beta-tin(II) tetraborate, indium substitutional on tin (In_Sn), in the growth that favours it most by r²SCAN with HSE06 band edges => formation energy ΔEf with the Fermi level at the center of the bandgap 0.98 eV
triclinic Sr₆Al₄As₅P₃ [P1] by DFT-r2SCAN => calculated density 3.876 g cm⁻³, average nearest-neighbor distance 2.639 Å, lattice parameter a 6.779 Å, unit-cell edge length b 8.476 Å, c lattice constant 8.491 Å, average distance d_avg from P to the 2 nearest atoms 2.401 Å
cubic CaCu₃Co₄O₁₂ [Im3̄] by DFT-r2SCAN => formation energy per atom -1.27 eV/atom
tetragonal Ta₄VMo [P4/mmm] by DFT-r2SCAN => n(Ta 5d) per atom summed over filled states 4.0, mean energy of the filled tantalum 5d states measured from the Fermi level -1.94 eV, n(V 3d) per atom summed over filled states 3.9, mean energy of the filled vanadium 3d states measured from the Fermi level -1.54 eV, n(Mo 4d) per atom summed over filled states 5.4, mean energy of the filled molybdenum 4d states measured from the Fermi level -1.95 eV
Sr2NiAsO6 [Fm-3m] by r²SCAN+U => atomic volume 11.6 A^3/atom
orthorhombic Ti₃Sn [Cmcm] by DFT-r2SCAN => logarithmic derivative of the magnetic moment with respect to volume 1.25, bulk modulus B 116 GPa
monoclinic Ba₂Ag₂Zn [C2/m] by DFT-r2SCAN => main component Vzz of the EFG tensor at Zn 4.92 ×10²¹ V/m², asymmetry parameter of the electric field gradient at Zn 0.17, absolute value of eQV_zz/h at the zinc nucleus 14.5 MHz, Zn NQR frequency ν_NQR (highest line) 4.33 MHz
Fe3Rh4Ge [P4/mmm], at 8 GPa by SevenNet-l3i5 (machine-learned potential) (remark: doubtful: it relaxed to a cell whose proportions differ from the given one's by over 8%; without LO-TO splitting) => highest-frequency Γ mode without LO–TO splitting 332 cm⁻¹
MgCr2O4 [Cmcm] by r²SCAN+U => one-dimensional rms displacement of Mg atoms at 0 K 0.056 Å, one-dimensional rms displacement of Cr atoms at 0 K 0.035 Å, one-dimensional rms displacement of O atoms at 0 K 0.051 Å
orthorhombic CaAg₄Si₂ [Cmmm] by DFT-r2SCAN => unscreened plasma energy of the conduction electrons 6.07 eV, minimum Drude plasma frequency over polarization directions 5.59 eV, energy of the lowest plasmon mode 11.23 eV, localized surface plasmon resonance quality factor −ε1/ε2 at 633 nm 0.50, solar absorptance αs (opaque) 36 %, VLT (10 nm film) 39 %
YCu3S3 [P-31m], electrons by r²SCAN with spin–orbit coupling => maximum power factor divided by relaxation time at 300 K 17 ×10¹⁰ W/(m K² s), maximum power factor divided by relaxation time at 600 K 42 ×10¹⁰ W/(m K² s), maximum power factor divided by relaxation time at 900 K 62 ×10¹⁰ W/(m K² s)
Sr2Sc2O5 [P4/mmm] by DFT-r2SCAN => atomic volume 14.4 A^3/atom
tetragonal SrNbNO₂ [I4cm], +1% uniaxial strain along [110], other dimensions held by SevenNet-l3i5+D3(BJ) (machine-learned potential) => lowest q = 0 optical phonon frequency ν_opt (minus sign if imaginary) 92.52 cm⁻¹
orthorhombic SrNb₂O₄ [Pbcm] by r²SCANh, of the electrons alone, at long wavelengths => birefringence 1.079, refractive index n 2.760
Zn2Si2SbAs3 [C2], Tb on Zn's site by r²SCAN with HSE06 band edges => number of unpaired spins in the +1 charge state (4f electrons not counted) 0.00, number of unpaired spins in the 0 charge state (4f electrons not counted) 1, number of unpaired spins in the -1 charge state (4f electrons not counted) 0.00
orthorhombic CaPt₃O₆ [Cmmm], calcium vacancy (V_Ca), in the growth that favours it most by r²SCAN with HSE06 band edges (remark: further charges may be stable) => formation energy E_f of the defect with charge -2 for a Fermi level at the top of the valence band 2.64 eV
monoclinic KFe₃(HPO₄)₂(H₂PO₄)F₂ [C2/c] by r²SCAN+U => conduction-band density-of-states effective mass 13 m₀, effective conduction band density of states (300 K) 1.1e+21 cm^-3, energy of the next same-spin conduction band above the lowest conduction band 0.26 eV, effective hole mass for density of states calculations 19 m₀, effective DOS Nv (T = 300 K) 2.1e+21 cm^-3, ΔE to next VB (same spin) 0.08 eV
orthorhombic Pd₆Au₅Ga [Immm] by DFT-r2SCAN => DOS at EF 0.26 per eV per atom
orthorhombic MgCuZn₄ [Pmma] by DFT-r2SCAN => plasma energy 7.05 eV, rms Fermi velocity ⟨v_F²⟩^(1/2) 10.4 ×10⁵ m/s, λ × ρ0 11.0 ×10⁻¹⁶ Ω m², plasma frequency along the direction where it is lowest 6.84 eV, maximum plasma frequency 7.19 eV, resistivity–mean free path product along the best axis 10.2 ×10⁻¹⁶ Ω m²
orthorhombic SnGe [Pnnm], (0 1 0) facet by DFT-r2SCAN => surface ionization potential 4.57 eV
orthorhombic Ba₂Mg₃Zn₄ [Cmce] by DFT-r2SCAN => DOS at EF 0.54 per eV per atom
tetragonal TiTaPt₆ [P4/mmm] by DFT-r2SCAN => n(Ti 3d) per atom summed over filled states 2.7, mean energy of the filled titanium 3d states measured from the Fermi level -3.30 eV, n(Ta 5d) per atom summed over filled states 3.8, mean energy of the filled tantalum 5d states measured from the Fermi level -4.64 eV, n(Pt 5d) per atom summed over filled states 8.9, mean energy of the filled platinum 5d states measured from the Fermi level -4.49 eV
triclinic KSb₂Se₄ [P1̄] by a photodiode's simulation (drift-diffusion, with HSE06's gap and AMSET on r²SCAN's bands) => efficiency-bandwidth product 0.00 GHz, QE (λ = 780 nm) 0.00 %
trigonal RbBaCrCl₆ [P3̄1c] by r²SCAN+U+rVV10 => mean Bader effective charge QB of Rb 0.87 e, mean Bader effective charge QB of Ba 1.64 e, mean Bader effective charge QB of Cr 1.68 e, mean Bader effective charge QB of Cl -0.70 e
Ir3Si2 [P-3m1], neutral Ir vacancy, site 1a at 0 0 0, Ir-rich by DFT-r2SCAN => unrelaxed formation energy E_f 2.30 eV, Δμ_tot 0.0 μ_B
MgZnS2 [P-4m2], Zn vacancy, in the growth that favours it most by r²SCAN with HSE06 band edges (remark: further charges may be stable) => formation energy E_f of the defect with charge -2 for a Fermi level at the top of the valence band 5.70 eV
trigonal silver(I) dicyanamide [P3₁21], +4.5% shear strain between [0001] and [11-20] by HISS => calculated E_gap 4.97 eV
tetragonal SrCa₂Ga₂ [P4/mbm] by DFT-r2SCAN => n(Ga 4s) per atom summed over filled states 1.5, mean energy of the filled gallium 4s states measured from the Fermi level -5.79 eV, n(Ga 4p) per atom summed over filled states 3.0, mean energy of the filled gallium 4p states measured from the Fermi level -1.34 eV
cubic NaAuTe [F4̄3m], no spin by r²SCAN+rVV10 => calculated density 7.59 g cm⁻³, crystal binding energy relative to isolated atoms 2.90 eV/atom, DOS at the Fermi level 0.007 per eV per atom
SrPtAl2 [Cmcm] by DFT-r2SCAN => K0 65 GPa
orthorhombic BaO₃ [Aea2], at 10 GPa by PBE0+SOC => atomic volume 14.6 A^3/atom
rhombohedral Ni₃PdO₈ [R3̄m] by DFT-HSE06 => calculated E_gap 2.74 eV